Task: estimate the PET-OMAD-S (machine-learned potential) result for Rb2BrCl (P4/mmm, No. 123).
Answer: volume 37.7 Å^3/atom

Task: estimate the PBEsol result for beta-SrCN2 (remark: without LO-TO splitting).
Answer: maximum zone-center phonon frequency (no LO-TO splitting) 2045 1/cm

Task: estimate the HSE06 result for B1 YAs.
Answer: theoretical density 5.53 g/cm³ and E_hull (compound itself excluded from the hull) -277 meV per atom
In the lab, it shows a density of 5.59 g/cm³ (cubic).

Q: What does an independent-particle absorption spectrum (r2SCAN+rVV10, shifted to HSE06's gap) give for BaBeS2 (I-4m2)?
A: The birefringence Δn at 589 nm is 0.049, the index of refraction n for 589 nm light is 2.50 and the calculated blueshift of the optical absorption onset from the electronic band gap is 0.03 eV.